Calculated properties

ZrSnTe [P4/nmm] / r2SCAN + spin-orbit coupling (remark: The undoped crystal's own electrons and holes change the coefficient by 10 μV/K or more up to 10²⁰ per cm³ at 300 K, up to 10²¹ at 600 K and up to 10²¹ at 900 K, and the second set's often at heavier doping and lower temperature too. Those values hang on the overlap, and on giving electrons and holes the same relaxation time. r2SCAN can close a real gap. HSE06 gives these bands no gap) / undoped Seebeck coefficient with scattering by density of states (300 K): 19 μV/K / undoped Seebeck coefficient with scattering by density of states (600 K): 38 μV/K / undoped Seebeck coefficient with scattering by density of states (900 K): 50 μV/K
CuHg2GaSe4 [I-42m] / r2SCAN + spin-orbit coupling (remark: The undoped crystal's own electrons and holes change the coefficient by 10 μV/K or more up to 10¹⁹ per cm³ at 300 K, up to 10²⁰ at 600 K and up to 10²⁰ at 900 K, and the second set's often at heavier doping and lower temperature too. Those values, of which some even have their sign reversed, hang on the gap, and on giving electrons and holes the same relaxation time. r2SCAN can close a real gap) / undoped Seebeck coefficient with scattering by density of states (300 K): -67 μV/K / undoped Seebeck coefficient with scattering by density of states (600 K): -44 μV/K / undoped Seebeck coefficient with scattering by density of states (900 K): -36 μV/K
tin diselenide [Fd-3m] / HSE06 + spin-orbit coupling / undoped Seebeck coefficient with scattering by density of states (600 K): -761 μV/K / undoped Seebeck coefficient with scattering by density of states (900 K): -520 μV/K
BaMg3Sn2 [C2/m] / r2SCAN + spin-orbit coupling (remark: The undoped crystal's own electrons and holes change the coefficient by 10 μV/K or more up to 10²¹ per cm³ at 300 K, up to 10²¹ at 600 K and up to 10²¹ at 900 K, and the second set's often at heavier doping and lower temperature too. Those values hang on the overlap, and on giving electrons and holes the same relaxation time. r2SCAN can close a real gap. HSE06 gives these bands no gap) / undoped Seebeck coefficient with scattering by density of states (300 K): 16 μV/K / undoped Seebeck coefficient with scattering by density of states (600 K): 23 μV/K / undoped Seebeck coefficient with scattering by density of states (900 K): 26 μV/K
Sr2BiInO6 [P21/c] / r2SCAN + spin-orbit coupling / undoped Seebeck coefficient with scattering by density of states (900 K): -844 μV/K
CuSnSbSe3 [P21/m] / r2SCAN + spin-orbit coupling (remark: The undoped crystal's own electrons and holes change the coefficient by 10 μV/K or more up to 10¹⁹ per cm³ at 600 K and up to 10²⁰ at 900 K, and the second set's often at heavier doping and lower temperature too. Those values, of which some even have their sign reversed, hang on the gap, and on giving electrons and holes the same relaxation time. r2SCAN usually makes a gap too narrow. HSE06 gives these bands a gap of 0.66 eV) / undoped Seebeck coefficient with scattering by density of states (300 K): 97 μV/K / undoped Seebeck coefficient with scattering by density of states (600 K): 102 μV/K / undoped Seebeck coefficient with scattering by density of states (900 K): 67 μV/K
AgHg2AlS4 [I-42m] / HSE06 + spin-orbit coupling / undoped Seebeck coefficient with scattering by density of states (900 K): -797 μV/K
BaPdSi [P213] / HSE06 + spin-orbit coupling / undoped Seebeck coefficient with scattering by density of states (300 K): -4 μV/K / undoped Seebeck coefficient with scattering by density of states (600 K): -8 μV/K / undoped Seebeck coefficient with scattering by density of states (900 K): -12 μV/K
Hf2SeS3 [P-3m1] / HSE06 + spin-orbit coupling / undoped Seebeck coefficient with scattering by density of states (900 K): -273 μV/K
InGaAsP [R3m] / r2SCAN + spin-orbit coupling (remark: The undoped crystal's own electrons and holes change the coefficient by 10 μV/K or more up to 10¹⁸ per cm³ at 600 K and up to 10¹⁹ at 900 K, and the second set's often at heavier doping and lower temperature too. Those values, of which some even have their sign reversed, hang on the gap, and on giving electrons and holes the same relaxation time. r2SCAN usually makes a gap too narrow. HSE06 gives these bands a gap of 0.61 eV) / undoped Seebeck coefficient with scattering by density of states (300 K): -457 μV/K / undoped Seebeck coefficient with scattering by density of states (600 K): -243 μV/K / undoped Seebeck coefficient with scattering by density of states (900 K): -169 μV/K
zirconium diselenide [P63mc] / HSE06 + spin-orbit coupling / undoped Seebeck coefficient with scattering by density of states (600 K): 650 μV/K / undoped Seebeck coefficient with scattering by density of states (900 K): 402 μV/K
stibnite antimony trisulfide / r2SCAN + spin-orbit coupling / undoped Seebeck coefficient with scattering by density of states (900 K): -623 μV/K